crystal & space group & functional & Abbe number & spread of the onset of absorption between polarisations [eV] & electronic permittivity by independent particles & limiting solar efficiency of a film 500 nm thick [%] & absorption coefficient at 589 nm [per μm] \\
\hline
Ga8O5(BO4)(BO3)3 & Cm & r2SCAN with independent particles and HSE06's gap & 61.6 & 0.58 & 2.84 & 0.0 & 0.00 \\